When Na₂SO₄ (space group Cmcm, No. 63) is calculated with r²SCAN, the magnetic moment is 0.00 μB/formula unit.